DFT results

Within the Boltzmann equation for a metal (on r²SCAN's electron-phonon coupling, with PBEsol's spin-orbit correction), PbSn3As4 (Cmmm, #65) (spin-orbit: if heavy) is found to have a resistivity due to electron-phonon scattering at 300 K of 16.57 μΩ·cm, a phonon-limited resistivity at 300 K along the most conductive direction (r2SCAN, with any spin-orbit correction) of 16.24 μΩ·cm, a r2SCAN electrical resistivity anisotropy ratio (max/min, including any SOC correction) of 1.04, a r2SCAN electron mean free path at 300 K, including any spin-orbit correction of 7.9 nm, a r2SCAN Drude scattering time τ of electrons at 300 K, including any SOC correction of 6.4 fs and a r2SCAN square-wire resistivity ρ (w = 8 nm, T = 300 K, any SOC correction included) of 25.3 μΩ·cm. Within r2SCAN meta-GGA, TiTaMnFe (P4mm, #99) is found to have a (ρλ)_max (worst transport axis) of 34.5 ×10⁻¹⁶ Ω m² and a degree of spin polarization of the current of -5 %. TaNbMnB4 (Imm2, #44) was studied in r2SCAN meta-GGA, where its shortest B–B distance equals 1.79 Å, its minimum Mn–B interatomic distance equals 2.22 Å, its minimum Ta–B interatomic distance equals 2.36 Å and its minimum Nb–B interatomic distance equals 2.41 Å. ScRh2In (P63/mmc, #194) was studied in r2SCAN meta-GGA, where its enthalpy of formation equals -0.63 eV atom⁻¹.